Compound, Space group, Theory, Remark, Electro-optical coefficient r12 [pm/V], Electro-optical coefficient r61 [pm/V], Electro-optical coefficient r32 [pm/V], Electro-optical coefficient r22 [pm/V], Electro-optical coefficient r41 [pm/V], Electro-optical coefficient r63 [pm/V]
ZnN2H4Te, P21, r2SCAN and r2SCAN+rVV10, signs depend on the cell's orientation, 1.63, 1.36, 1.14, -0.67, 0.30, 0.11